Calculated properties

Crystal & Space group & Theory & Relative coherence contribution to the lattice thermal conductivity at 300 K (BTE, HSE06) [%] & max/min LTC anisotropy at 300 K (DFT-HSE06 + BTE) & HSE06 Boltzmann-transport lattice thermal conductivity κ$_l$ along the poorest-conducting direction at 300 K [W/m-K] & Mean relative phonon linewidth at 300 K (HSE06) [%] & Orientationally averaged κ$_{ph}$ at T = 300 K from the BTE with HSE06 force constants [W/m-K] \\
\hline
pyrite-type MgSe$_2$ & Pa$\bar{3}$, #205 & Boltzmann equation in the hybrid HSE06 & 2.40 & 1.00 & 6.40 & 1.3 & 6.40 \\